{"formula": "NaZnAs", "sg": "P4/nmm", "xc": "DFT (r2SCAN)", "unit cell volume (6 atoms) [Å³]": 121.0}
{"formula": "Cu8Al", "sg": "I4/mmm", "xc": "DFT (r2SCAN)", "cell volume (18 atoms) [Å³]": 211.0, "volume per atom [Å³]": 11.72}
{"formula": "CaSrTi2O6", "sg": "Amm2", "xc": "r2SCAN+D3(BJ)-ATM", "unit cell volume [Å³]": 233.5, "number of atoms in the cell": 20}
{"formula": "MoAl8", "sg": "I4/mmm", "xc": "DFT (PBEsol)", "unit cell volume (Z = 2) [Å³]": 283.6}
{"formula": "InAlPAs", "sg": "C2", "xc": "DFT (PBEsol)", "unit cell volume [Å³]": 384.3, "number of formula units Z": 4, "volume per atom [Å³]": 24.02}
{"formula": "zirconium triselenide (ZrSe3)", "sg": "P21/m", "xc": "optB86b-vdW", "unit cell volume (Z = 2) [Å³]": 190.6}
{"formula": "inverse perovskite La3SnN", "xc": "DFT (r2SCAN)", "conventional cell volume [Å³]": 133.5, "number of atoms in the cell": 5}
{"formula": "Sc6CAs2", "sg": "P21/c", "xc": "DFT (r2SCAN)", "unit-cell volume (18 atoms) [Å³]": 351.5}
{"formula": "K8Ba8PaNb7S32", "sg": "Pm", "xc": "DFT (r2SCAN)", "volume of the conventional unit cell [Å³]": 1681, "number of atoms in the cell": 56}
{"formula": "Hf4Ta4MnRu7", "sg": "P-43m", "xc": "SevenNet-l3i5 (machine-learned potential)", "unit cell volume (16 atoms) [Å³]": 262.7}
{"formula": "BaFeRhO6", "sg": "P312", "xc": "r2SCAN-L", "remark": "doubtful", "unit cell volume [Å³]": 127.0, "number of atoms in the cell": 9, "volume per atom [Å³]": 14.11}
{"formula": "Pd8Ag", "sg": "C2/m", "xc": "DFT (r2SCAN)", "cell volume V [Å³]": 273.6, "number of formula units Z": 2}
{"formula": "cubic perovskite calcium zirconium oxide", "xc": "SevenNet-l3i5+D3(BJ) (machine-learned potential)", "conventional cell volume [Å³]": 71.00, "number of atoms in the cell": 5}
{"formula": "CaAlSiO4(OH)", "sg": "P212121", "xc": "DFT (r2SCAN)", "unit cell volume [Å³]": 341.6, "number of atoms in the cell": 36}
{"formula": "Ti2RuOs3Ge2", "sg": "Cmmm", "xc": "DFT (r2SCAN)", "unit cell volume [Å³]": 224.5, "number of formula units Z": 2, "volume per atom [Å³]": 14.03}
{"formula": "BST50 (BaSrTi2O6)", "sg": "Amm2", "xc": "DFT (PBE)", "unit-cell volume (20 atoms) [Å³]": 257.4, "volume per atom [Å³]": 12.87}